DFT results

compound; symmetry; method; remark; result
orthorhombic LiNiO2; Fddd, orthorhombic; PET-OMat-S (machine-learned potential); -; "volume of the unit cell 548.4 Å³; number of formula units Z 16"
rhombohedral Na2LaTlI6; R3, rhombohedral; r²SCAN+D4; -; "unit cell volume (hexagonal axes) 1277 Å³; number of atoms in the cell 30; volume per atom 42.57 Å³"
orthorhombic RuNiGaMg; Pmmm, orthorhombic; HSE06 hybrid DFT; -; cell volume V (Z = 1) 53.25 Å³
tetragonal ZnSnSb2; I-42d, tetragonal; r2SCAN meta-GGA; -; conventional cell volume (16 atoms) 504.8 Å³
tetragonal NiIr3Zn4; I4/mmm, tetragonal; r2SCAN meta-GGA; -; "conventional cell volume 209.9 Å³; number of atoms in the cell 16; volume per atom 13.12 Å³"
rhombohedral ZnBeSe2; R3m, rhombohedral; r2SCAN meta-GGA; -; cell volume V (hexagonal axes, 12 atoms) 239.5 Å³
tetragonal VCoB2; I-4m2, tetragonal; DFT (PBEsol); -; "unit cell volume 131.7 Å³; number of atoms in the cell 16; volume per atom 8.230 Å³"
YScPd; Pnma; DFT (PBEsol); -; "unit cell volume 264.7 Å³; number of atoms in the cell 12"
monoclinic PtS2; C2/m, monoclinic; BEEF-vdW; doubtful: it relaxed to a cell whose proportions differ from the given one's by over 8%; "unit cell volume 261.3 Å³; number of atoms in the cell 12; volume per atom 21.78 Å³"
hexagonal Na6ZnSe4; P63mc, hexagonal; r2SCAN meta-GGA; -; conventional cell volume (Z = 2) 530.6 Å³
monoclinic SrMg5Sn2O; Cm, monoclinic; MACE-MPA-0 (machine-learned potential); -; "unit cell volume 400.0 Å³; number of atoms in the cell 18; volume per atom 22.22 Å³"
monoclinic Ba2Sc4HfZrO12; Pm, monoclinic; optB88-vdW; -; conventional cell volume (20 atoms) 257.0 Å³
RhNi3; Pmmn; DFT (PBEsol); -; "conventional cell volume 90.60 Å³; number of atoms in the cell 8"
tetragonal NaPtAgGe2; I-4m2, tetragonal; SevenNet-0 (machine-learned potential); -; "volume of the unit cell 200.9 Å³; number of atoms in the cell 10"
tetragonal Pb2Rh; I4/mcm, tetragonal; optB88-vdW; -; unit-cell volume (12 atoms) 288.9 Å³
rhombohedral Ta3Cr2; R-3m, rhombohedral; DFT-LDA; -; "unit cell volume (hexagonal axes) 220.9 Å³; number of formula units Z 3; volume per atom 14.73 Å³"